With DFT (r2SCAN), we obtain for Sr2Zn3Ge [Fmmm] a real part of the dielectric constant at a wavelength of 633 nm of -9.7 and an imaginary part of the dielectric constant at a wavelength of 633 nm of 12.